Computed values

## rhombohedral Mn₂CrGeS₆ (No. 146)
MACE-MPA-0 (machine-learned potential) results
conventional cell volume (hexagonal axes): 539.4 Å³
number of formula units Z: 3

## PbGe8C (R3m)
GFN1-xTB (tight binding) results
cell volume V (hexagonal axes, 30 atoms): 701.1 Å³

## orthorhombic Si₃C (No. 31)
PBEsol results
cell volume V: 116.9 Å³
number of formula units Z: 2

## rhombohedral KPS₃ (No. 161)
r2SCAN+rVV10 results
cell volume V (hexagonal axes, 30 atoms): 830.4 Å³

## cubic LaN₂ (No. 225)
MACE-MPA-0 (machine-learned potential) results
cell volume V: 198.6 Å³
number of formula units Z: 4
volume per atom: 16.55 Å³

## Mn2Pb (P-62m)
PBEsol results
unit cell volume (9 atoms): 154.2 Å³

## trigonal Ca₂Au₂AsSb (No. 156)
PBEsol results
unit cell volume: 136.1 Å³
number of atoms in the cell: 6

## tetragonal CdCuO₂ (No. 122)
MACE-MPA-0 (machine-learned potential) results
volume of the unit cell (16 atoms): 226.6 Å³
volume per atom: 14.16 Å³